Calculated properties

[DFT (r2SCAN)] triclinic ordered Li₂MgGe₀.₅Si₁.₅Te₂S₄ (P1, triclinic): cell volume (22 atoms) = 535.0 Å³
[r2SCAN+D3(BJ)-ATM] monoclinic CsZnInP₂ (C2/m, monoclinic): cell volume (Z = 4) = 559.6 Å³
[DFT (LDA)] orthorhombic TaMoTe₄ (Pmn2₁, orthorhombic): cell volume = 297.5 Å³, number of formula units Z = 2, volume per atom = 24.79 Å³
[DFT-PBE] cubic NbWMo₂ (Fm3̄m, cubic): cell volume = 261.2 Å³, number of formula units Z = 4